{"compound": "SiTe", "space_group": "Cmc21", "method": "r2SCAN+D4", "barrier height for layer gliding [meV/Å²]": 5.22}
{"compound": "monoclinic hafnium tritelluride (HfTe3)", "space_group": "P21/m", "method": "r2SCAN+rVV10", "barrier height for layer gliding [meV/Å²]": 2.53, "sliding energy barrier (higher value if there are two interlayer gaps) [meV/Å²]": 2.53}
{"compound": "rhombohedral La2C", "space_group": "R-3m", "method": "optB86b-vdW", "barrier height for layer gliding [meV/Å²]": 0.87, "sliding energy barrier (higher value if there are two interlayer gaps) [meV/Å²]": 0.87}
{"compound": "rhombohedral Ge3Te4", "space_group": "R-3m", "method": "r2SCAN+D4", "barrier height for layer gliding [meV/Å²]": 1.39}
{"compound": "monoclinic copper chromium thiophosphate (CuCrP2S6)", "space_group": "C2/c", "method": "r2SCAN+rVV10", "barrier height for layer gliding [meV/Å²]": 1.46, "sliding energy barrier (higher value if there are two interlayer gaps) [meV/Å²]": 1.46}
{"compound": "trigonal Ge2Te3", "space_group": "P-31m", "method": "r2SCAN+rVV10", "barrier height for layer gliding [meV/Å²]": 2.18, "sliding energy barrier (higher value if there are two interlayer gaps) [meV/Å²]": 2.18}
{"compound": "monoclinic Ni2CrTe3", "space_group": "P21/m", "method": "r2SCAN+rVV10", "barrier height for layer gliding [meV/Å²]": 3.82, "sliding energy barrier (higher value if there are two interlayer gaps) [meV/Å²]": 3.82}
{"compound": "rhombohedral MgV2F12", "space_group": "R-3", "method": "r2SCAN+U+rVV10", "barrier height for layer gliding [meV/Å²]": 1.47, "sliding energy barrier (higher value if there are two interlayer gaps) [meV/Å²]": 1.47}